Computed values

r²SCAN gives the (211) surface of Si in Ia-3 (ending in Si over Si, Si and 2 Si) a half the trace of the surface stress tensor (tensile positive) of 0.5 N/m. r²SCAN+rVV10 predicts that the (1 0 0) surface of Ba5Bi3O in I4/mcm (terminated by 2 Ba over Bi) has a half the trace of the surface stress tensor (tensile positive) of 0.4 N/m. r²SCAN predicts that the (011) surface of K2U3O8(IO3)4 in P-1 (ending in K over O) has a half the trace of the surface stress tensor (tensile positive) of -0.1 N/m. r²SCAN gives the (100) surface of Zr3Se in P42/n (ending in Zr over Se) a half the trace of the surface stress tensor (tensile positive) of 1.5 N/m. r²SCAN predicts that the (1 1 2) surface of tetragonal aluminium sulfide (terminated by half a plane of AlS2 over AlS2 and S) has a half the trace of the surface stress tensor (tensile positive) of 1.1 N/m. r²SCAN gives the (100) surface of Cs3NpO4(OH)2·3H2O in C2/c (ending in half a plane of CsO over H) a half the trace of the surface stress tensor (tensile positive) of 0.3 N/m. r²SCAN predicts that the (20-1) surface of V4As3 in C2/m (ending in half a plane of V over VAs) has a half the trace of the surface stress tensor (tensile positive) of 0.5 N/m. r²SCAN gives the (211) surface of Ce5Tl3 in I4/mcm (ending in Ce over Ce) a half the trace of the surface stress tensor (tensile positive) of 1.1 N/m. r²SCAN predicts that the (1 1 0) surface of Ag2FeF6 in C2/m (terminated by Ag over 2 F) has a half the trace of the surface stress tensor (tensile positive) of -0.2 N/m. r²SCAN+rVV10 gives the (1 0 0) surface of MgCd7Te8 in F-43m (terminated by half a plane of Cd over 4 Te) a half the trace of the surface stress tensor (tensile positive) of 0.1 N/m. r²SCAN gives the (100) surface of KCa(NH2)3 in P21/c (ending in half a plane of H over half a plane of H and N) a half the trace of the surface stress tensor (tensile positive) of 0.2 N/m. r²SCAN gives the (10-12) surface of Zr3C2N in P-3m1 (terminated by Zr3C2N over Zr3C2N) a half the trace of the surface stress tensor (tensile positive) of 2.5 N/m. r²SCAN predicts that the (2 0 -1) surface of FeTi4S8 in C2/m (terminated by half a plane of Fe over 4 S) has a half the trace of the surface stress tensor (tensile positive) of -0.5 N/m. r²SCAN gives the (110) surface of PuIn3 in Pm-3m (ending in half a plane of In over PuIn) a half the trace of the surface stress tensor (tensile positive) of 0.4 N/m. r²SCAN+rVV10 predicts that the (0 0 1) surface of Ca2As in I4/mmm (terminated by Ca over As) has a half the trace of the surface stress tensor (tensile positive) of 1.2 N/m. r²SCAN predicts that the (1 1 0) surface of BaPd in Cmcm (terminated by Ba over Pd) has a half the trace of the surface stress tensor (tensile positive) of 0.9 N/m. r²SCAN+U gives the (1 0 -2) surface of iron pyroborate in P-1 (terminated by O over O and Fe2B2O) a half the trace of the surface stress tensor (tensile positive) of 0.4 N/m. r²SCAN+rVV10 predicts that the (0001) surface of bismuth-I (terminated by Bi over Bi) has a half the trace of the surface stress tensor (tensile positive) of 1.0 N/m. r²SCAN gives the (1 1 0) surface of RuRhGa2 in Fm-3m (terminated by RuRhGa2 over RuRhGa2) a half the trace of the surface stress tensor (tensile positive) of 3.3 N/m. r²SCAN gives the (1 1 0) surface of Y3ScAg4 in P4/mmm (terminated by Y3ScAg4 over Y3ScAg4) a half the trace of the surface stress tensor (tensile positive) of 1.0 N/m. r²SCAN gives the (0 0 1) surface of LuCu2Si2 in I4/mmm (terminated by half a plane of Lu over Si) a half the trace of the surface stress tensor (tensile positive) of 1.1 N/m.